When Ba6AgAu2 (space group Pnnm) is calculated with r2SCAN meta-GGA, the Ba 5d PDOS at EF (states/eV/Ba atom) is 0.70, the Ag 4d PDOS at EF (states/eV/Ag atom) is 0.016 and the Au 5d PDOS at EF (states/eV/Au atom) is 0.021.

We ran r2SCAN + SOC on Ruddlesden–Popper Cl₂Cs₂I₂Sn and found that its S_undoped(900 K) with DOS scattering is 173 μV K⁻¹.

We ran r2SCAN meta-GGA on Hf₂Ni₉Ti (space group P4/mmm, No. 123) and found that its interband ε2 averaged over 800–2500 nm is 21.

We ran HSE06 + SOC on the Sn₀.₀₉₃₇₅Si₀.₉₀₆₂₅/Ge₀.₅Si₀.₅ heterojunction on a (001) Si substrate and found that its CBO (Ge0.5Si0.5 relative to Sn0.09375Si0.90625) is 0.213 eV, its calculated Eg(Si₀.₉₀₆₂₅Sn₀.₀₉₃₇₅) is 0.693 eV and its calculated Eg(Si₀.₅Ge₀.₅) is 0.781 eV.